r²SCAN gives CoNiBe6 (Fm-3m) a cell volume of 267.5 Å³, a number of atoms in the cell of 32 and a volume per atom of 8.360 Å³.

SevenNet-l3i5 (machine-learned potential) gives Pt7Co (I4/mmm) (remark: not the ground state) a conventional cell volume of 243.2 Å³, a number of formula units Z of 2 and a volume per atom of 15.20 Å³.

r²SCAN predicts that GaAl3P2As2 (Amm2) has a unit-cell volume of 345.5 Å³, a number of atoms in the cell of 16 and a volume per atom of 21.60 Å³.

GGA-PBEsol gives RuIr (P-6m2) a cell volume V of 27.35 Å³ and a number of formula units Z of 1.

SevenNet-l3i5 (machine-learned potential) predicts that VNb2TaO8 (P2/m) has a cell volume of 146.9 Å³ and a number of formula units Z of 1.

N12 predicts that V6Cu3Ag (Amm2) has a volume of the unit cell of 260.7 Å³ and a number of formula units Z of 2.

r2SCAN+rVV10 predicts that RbHfS2 (P63/mmc) has a volume of the conventional unit cell of 182.3 Å³ and a number of formula units Z of 2.

AM05 predicts that zinc-blende ZnSe has a unit cell volume (8 atoms) of 180.6 Å³ and a volume per atom of 22.57 Å³.

r²SCAN predicts that La2RhPd3Ge4 (P-4m2) has a cell volume V (Z = 1) of 192.5 Å³.

WC gives Lu2O2Se (P-3m1) a cell volume V (Z = 1) of 79.79 Å³.

r²SCAN predicts that ScAl2N3 (P63/mmc) has a cell volume V of 112.6 Å³ and a number of formula units Z of 2.

r²SCAN gives MgF2 (Pa-3) a unit-cell volume (12 atoms) of 118.9 Å³.